Simulation summary

| Compound | Symmetry | Method | Result |
|---|---|---|---|
| Mn16PbGe | C2/m | AM05 | conventional cell volume (36 atoms) 400.9 Å³; volume per atom 11.14 Å³ |
| Ge<sub>9</sub>Te<sub>2</sub> | P-4m2 | r2SCAN+rVV10 | unit-cell volume 280.6 Å³; number of atoms in the cell 11; volume per atom 25.51 Å³ |
| ScTi3N4 | Cmmm | PBEsol | unit-cell volume 154.8 Å³; number of atoms in the cell 16 |
| pyrite-type PtN<sub>2</sub> | - | HSE06 | conventional cell volume (Z = 4) 109.4 Å³ |